Simulation summary

Ba$_2$LuSi$_2$O$_2$S$_4$F$_3$ in P4/mmm, tetragonal | an estimate of Ce³⁺'s light (r2SCAN+U ΔSCF and a learned potential's force constants) | estimated ΔE$_{Stokes}$(Ce³⁺) 0.17 eV | estimated bandwidth of each component of the Ce³⁺ emission doublet at 300 K 163 meV